When a Te vacancy in monoclinic Ag₂HgGeTeSe₃ [#8] (at the defect's most favorable μ limit) is calculated with r2SCAN+rVV10 with HSE06 band edges (remark: further charges may be stable), the formation energy for E_F in the middle of the band gap is 1.22 eV.
We ran r2SCAN on orthorhombic MnNi₅ [#65] and found that its d ln M/d ln V is 0.57 and its bulk modulus of elasticity is 197 GPa.
We ran r2SCAN on tetragonal Al₅As₄Sb [#82] (under uniaxial strain of -0.8% in the [001] direction) (remark: without LO-TO splitting) and found that its top zone-centre optical mode is 353 cm-1.
When Mg15AlSi15BAs24P8 [P1] is calculated with r2SCANh, the calculated bandgap energy is 1.9 eV.
When CoMn2N2 [I4/mmm] is calculated with r2SCAN + SOC, the cobalt orbital moment m_orb for S ∥ c is 0.065 μB, the m_orb(Co) for M ∥ a is 0.054 μB and the m_orb(N) for M ∥ a is 0.001 μB.
When orthorhombic SrCaGe (001) on orthorhombic SrSi₆N₈ (010) is calculated with r2SCAN+rVV10 with HSE06 band edges, the ΔE_v (SrCaGe relative to SrSi₆N₈) is 2.73 eV and the ΔE_c (SrCaGe relative to SrSi₆N₈) is -0.86 eV.
When ZrO₂–Ta₂O₅–HfO₂–SiO₂ glass (52.8 mol% ZrO₂, 22.7 mol% Ta₂O₅, 16 mol% HfO₂, 8.6 mol% SiO₂) is calculated with r2SCAN+rVV10 (remark: a learned potential made the glass), the glass-limit thermal conductivity at room temperature from Cahill's formula is 0.91 W/(m·K), the high-temperature minimum thermal conductivity (Cahill model) is 1.0 W/(m·K), the longitudinal wave velocity is 4.90 km/s and the transverse sound velocity v_t is 2.61 km/s.
When monoclinic MnTiV₄O₁₂ [#5] is calculated with HSE06, the calculated bandgap energy is 2.5 eV.